{"compound": "NiAs-type ScTe", "space_group": "P63/mmc", "system": "-1% biaxial strain in the (11-20) plane", "method": "OFR2", "volume [Å³/atom]": 25}
{"compound": "RhAlBiO6", "space_group": "P-31c", "system": "300 K", "method": "r²SCAN", "cubic forces at classical thermal displacements percent of harmonic": 14, "four phonon percent of heat carrying phonons scattering": 3, "tunnelling percent of conductivity": 2}
{"compound": "thortveitite-type Sc2Ge2O7", "experiment": "refractive index 1.847", "method": "G0W0+BSE", "binding energy of the lowest direct exciton [eV]": 0.896, "energy of the lowest bright exciton [eV]": 6.497, "refractive index at 589 nm with excitons": 1.905}
{"compound": "Pb2SnTiO6", "space_group": "Fm-3m", "system": "+2.25% biaxial strain in the (001) plane, other dimensions held", "method": "HSE06", "calculated band gap [eV]": 3.5}
{"compound": "AgLa2C2", "space_group": "C2/c", "method": "r²SCAN", "resistivity times mean free path along worst axis [×10⁻¹⁶ Ω m²]": 48.5}
{"compound": "calcite-type VBO3", "system": "start: r²SCAN", "method": "DFT (r2SCAN)", "band gap of the r2SCAN run from which G0W0 starts [eV]": 0.40}
{"compound": "Sc6YSe7S", "space_group": "Pmm2", "system": "distant dopant pair", "method": "HSE06", "density of states within about 0.4 eV of the Fermi level [states/eV per atom]": 0.337}
{"compound": "crystalline Ti3HfN4 electrode on a-Al2O3, interfacial oxygen 2 nm⁻²", "method": "r2SCAN with HSE06 band edges", "remark": "a learned potential made the glass; doubtful", "hole barrier [eV]": 4.162}
{"compound": "La3MnSi5", "space_group": "Imma", "system": "neutral Mn vacancy", "method": "r²SCAN", "change of the net moment by a vacancy [μB]": 4.25}
{"compound": "InRhRuHf", "space_group": "F-43m", "method": "HSE06", "calculated band gap [eV]": 0.0}
{"compound": "Rb3K2CuSb2", "space_group": "R-3m", "method": "r2SCAN+rVV10", "mean Bader charge (Rb) [e]": 0.71, "mean Bader charge (K) [e]": 0.72, "mean Bader charge (Cu) [e]": -0.36, "mean Bader charge (Sb) [e]": -1.59}
{"compound": "CdPbCaBr6", "space_group": "P-31c", "method": "r2SCAN+rVV10", "mean Bader charge (Ca) [e]": 1.56, "mean Bader charge (Pb) [e]": 1.25, "mean Bader charge (Cd) [e]": 1.10, "mean Bader charge (Br) [e]": -0.65}
{"compound": "BaAgP(10-12)/MoSe2(0001) junction, coincidence cell 2", "method": "r2SCAN+rVV10", "work of separation [J/m²]": 0.595, "shortest distance across [Å]": 2.93, "interface dipole [eV]": -1.26}
{"compound": "GaCo5Mn4", "space_group": "P4/mmm", "system": "(101)-oriented surface, MnCo termination above MnCo and CoGa", "method": "r²SCAN", "moment within spheres of topmost atoms (Mn) [μB]": 3.84, "moment within spheres of topmost atoms (Co) [μB]": 2.05}
{"compound": "AgIO4", "space_group": "I41/a", "system": "holes", "method": "HSE06 + SOC", "Seebeck coefficient at 300 K (doping 1e+18 per cm³) [μV/K]": 738, "Seebeck coefficient at 300 K (doping 1e+19 per cm³) [μV/K]": 539, "Seebeck coefficient at 300 K (doping 1e+20 per cm³) [μV/K]": 341, "Seebeck coefficient at 300 K (doping 1e+21 per cm³) [μV/K]": 145}
{"compound": "Pd4NiAuIn6", "space_group": "I4/mmm", "method": "HSE06", "volume [Å³/atom]": 18}